Computed values

BaCuF5 (barium copper fluoride) [Immm] | r²SCAN | abs(C_Q) for Cu: 160 MHz | highest pure quadrupole resonance frequency of copper: 80.1 MHz